HSE06 hybrid DFT run on SrH2O2 [Pnma, no. 62] finished: theoretical largest energy gap near the Fermi level = 5.841 eV, theoretical HOMO-LUMO gap = 5.841 eV
r2SCAN meta-GGA run on LiBC2O4F2 [Cmcm, no. 63], Cl incorporated on the O sublattice (site 1 of 2), on 1 of 16 sublattice sites (remark: doubtful) finished: theoretical largest energy gap near the Fermi level = 2.821 eV
HSE06 hybrid DFT run on YScIn2N4 [C2/m, no. 12], Lu incorporated on the Sc sublattice, on 1 of 4 sublattice sites finished: theoretical largest energy gap near the Fermi level = 2.164 eV, theoretical HOMO-LUMO gap = 2.164 eV
DFT-LDA run on Cd5HgSSe5 [R3, no. 146], neutral native Cd interstitial, supercell of 24 atoms finished: theoretical largest energy gap near the Fermi level = 0.538 eV, theoretical HOMO-LUMO gap = 0.538 eV
B3LYP run on chalcopyrite ZnSnSb2 finished: theoretical largest energy gap near the Fermi level = 0.557 eV, theoretical HOMO-LUMO gap = 0.557 eV [observed: band gap 0.4 eV (chalcopyrite, 298 K)]
HSE06 hybrid DFT run on In6P2AsSb3 [Pmm2, no. 25] finished: theoretical largest energy gap near the Fermi level = 0.304 eV, theoretical HOMO-LUMO gap = 0.304 eV
HSE06 hybrid DFT run on CaGaAlS4 [Cmcm, no. 63], neutral vacancy on the Al sublattice, supercell of 56 atoms finished: theoretical largest energy gap near the Fermi level = 1.015 eV, theoretical HOMO-LUMO gap = 0.306 eV, net magnetic moment of the simulation cell (spin only) = 1 μB, largest local spin magnetic moment μ_spin = 0.179 μB
HSE06 hybrid DFT run on SrBiO3 [R3, no. 146] finished: theoretical largest energy gap near the Fermi level = 2.869 eV, theoretical HOMO-LUMO gap = 2.869 eV